Simulation summary

Cu2Ga2Sn (P-3m1)
functional: DFT (r2SCAN)
remark: without LO-TO splitting
highest zone-center phonon frequency: 176 cm⁻¹

KF (Fm-3m), -0.8% biaxial strain in the (111) plane
functional: HSE06+BSE
binding energy of the lowest direct exciton: 1.672 eV
energy of the lowest bright exciton: 6.456 eV
refractive index at 589 nm with excitons: 1.482
expt.: unstrained KF (Fm-3m): exciton binding energy 900 meV (Frenkel exciton); unstrained KF (cubic, Fm-3m): refractive index 1.352

bcc caesium (110), Cs-terminated, with Cs beneath
functional: DFT (r2SCAN)
surface energy: 0.07 J/m²

PdTi4Te8 (02-21) (P-3m1)
functional: BEEF-vdW, on RPBE's structures
adsorption energy of Cl by BEEF-vdW: -1.34 eV

Sr2ScRuO6 (C2/m)
functional: DFT (r2SCAN)
energy above hull: 0.0 meV/atom
cohesive energy: 5.87 eV/atom
density: 5.48 g/cm³

GaAlTeO6 (P4_2nm), T/K = 600
functional: DFT (r2SCAN)
cubic forces at classical thermal displacements percent of harmonic: 16
four phonon percent of heat carrying phonons scattering: 5
tunnelling percent of conductivity: 6

Ba3SrH6Br2 (Cm)
functional: optPBE-vdW
formation energy: -1.14 eV per atom

ZrRhGa (Pnma)
functional: DFT (r2SCAN)
states at the Fermi level per eV per atom of its element (Zr 4d): 0.68
states at the Fermi level per eV per atom of its element (Rh 4d): 0.32
states at the Fermi level per eV per atom of its element (Ga 4s): 0.027
states at the Fermi level per eV per atom of its element (Ga 4p): 0.27

InAsTe3 (P2_1/m), T/K = 300
functional: r2SCAN+rVV10
median speed (heat carriers along the best direction): 1.2 km/s
median lifetime (heat carriers along the best direction): 6.9 ps

Sc4ZrN5 (Immm), (010) surface
functional: DFT (r2SCAN)
surface energy: 1.44 J/m²

zinc monosulfide (ZnS) (P3m1), (10-10) plane strained biaxially by +2%, remaining dimensions unchanged
functional: DFT (r2SCAN)
lowest optical phonon at the zone centre (negative if imaginary): 27.89 cm⁻¹

ScCuP2 (P4/nmm)
functional: DFT (r2SCAN)
field gradient Vzz (Sc): 1.10 ×10²¹ V/m²
field gradient's asymmetry (Sc): 0.00
quadrupole coupling size (Sc): 5.84 MHz
highest NQR line (Sc): 1.25 MHz
field gradient Vzz (Cu): 1.34 ×10²¹ V/m²
field gradient's asymmetry (Cu): 0.00

La8CN3 (C2/m)
functional: r2SCAN+rVV10
shear modulus: 13.0 GPa
Young's modulus: 35.6 GPa
Poisson ratio: 0.36
density: 6.12 g/cm³
hydrostatic bulk modulus: 42.3 GPa
universal anisotropy index: 12

Y2AuGe (Amm2)
functional: hybrid DFT (HSE06)
formation energy: -0.98 eV per atom

strontium dinitrate (Sr(NO3)2) (Pa-3)
functional: DFT-PBEsol
computed least direct gap: 3.87 eV

Sr5Ca3Mn7FeO24 (Cm)
functional: r2SCAN+U
log moment slope with log volume: 0.53
hydrostatic bulk modulus: 180 GPa

ordered Hg0.25Cd0.75S (Pmn2_1), p-type conduction
functional: r2SCAN + SOC
Seebeck coefficient at 300 K (doping 1e+18 per cm³): 570 μV/K
Seebeck coefficient at 300 K (doping 1e+19 per cm³): 373 μV/K
Seebeck coefficient at 300 K (doping 1e+20 per cm³): 190 μV/K
Seebeck coefficient at 300 K (doping 1e+21 per cm³): 65 μV/K

Zn2VN3 (Cmc21), N vacancy, site 8b at 0.15 0.18 0.39
functional: r2SCAN with HSE06 band edges
transition level above valence band (+3/+2): 0.14 eV
transition level below conduction band (+3/+2): 2.20 eV
transition level above valence band (+2/+1): 0.80 eV
transition level below conduction band (+2/+1): 1.55 eV
transition level above valence band (+1/0): 1.75 eV
transition level below conduction band (+1/0): 0.60 eV

epsilon-InSe (P-6m2)
functional: r2SCAN+rVV10
exfoliation energy: 15.4 meV/Å²

CaMgAu4 (C2/m)
functional: DFT (r2SCAN)
absorption of a small sphere in water (400 to 700 nm): 28 μm²/μm³
absorption of a small sphere in water (700 to 1350 nm): 5.4 μm²/μm³

Y2Ir2Cu (Immm)
functional: DFT (r2SCAN)
mean Bader charge (Y): 1.69 e
mean Bader charge (Ir): -1.59 e
mean Bader charge (Cu): -0.20 e

NdPS (Pnma), T/K = 600
functional: DFT (r2SCAN)
frequency below which heat is carried (50%): 63 cm-1
frequency below which heat is carried (90%): 142 cm-1

Zr3Ta2Ge3 (P6_3/mcm), neutral V_Ta center, supercell of 32 atoms
functional: DFT (r2SCAN)
density of states within about 0.4 eV of the Fermi level: 0.509 states/eV per atom

NiPdSi2 (Pmc21), (010) surface, ending in Pd over Si
functional: DFT (r2SCAN)
tensile surface stress averaged over directions: 2.3 N/m